Computed values

* NbZr₂HfO₈ in I4/mmm: GGA-PBEsol cell volume (24 atoms) 254.1 Å³, volume per atom 10.59 Å³
* Mg2SnGeO6 in R3: GGA-PBE unit-cell volume (hexagonal axes) 320.3 Å³, number of formula units Z 3, volume per atom 10.68 Å³
* CsPbBr₃ (cesium lead bromide) in I4/mcm: MACE-MPA-0 (machine-learned potential) unit cell volume 846.7 Å³, number of atoms in the cell 20
* MnN (manganese mononitride) in F-43m: r²SCAN unit cell volume 87.76 Å³, number of formula units Z 4, volume per atom 10.97 Å³
* In₂CuAgTe₄ in I-42m: r²SCAN+D3(BJ)-ATM unit cell volume 506.6 Å³, number of atoms in the cell 16, volume per atom 31.66 Å³
* InPt₂Zn in Pmm2: HSE12 cell volume V (Z = 1) 64.14 Å³
* In₂Mg₂Se₅ in Imm2: r²SCAN+rVV10 conventional cell volume 505.3 Å³, number of atoms in the cell 18
* zinc blende ZnS: GGA-PBEsol unit-cell volume 153.9 Å³, number of formula units Z 4, volume per atom 19.23 Å³
* Sc4BiS2 in P63/mmc: r²SCAN+rVV10 unit cell volume 295.4 Å³, number of atoms in the cell 14
* InHgMoF₆ in P312: mBEEF volume of the conventional unit cell (9 atoms) 197.9 Å³, volume per atom 21.99 Å³
* Mg2Sb2S4BrCl in Cm: HSE unit cell volume 469.6 Å³, number of formula units Z 2, volume per atom 23.48 Å³
* AgHoSe₂ in R-3m: r²SCAN volume of the unit cell (hexagonal axes, 12 atoms) 360.0 Å³
* CdNaP in P6₃/mmc: HSE unit cell volume 137.2 Å³, number of formula units Z 2
* InAlPBi in Cm: GGA-PBE volume of the unit cell (8 atoms) 237.1 Å³
* SrWO₄ (strontium tungstate) in P2₁/c: r²SCAN unit cell volume 357.8 Å³, number of atoms in the cell 24, volume per atom 14.91 Å³
* MgB₂C₂ in Pnnm: HSE conventional cell volume (Z = 2) 91.80 Å³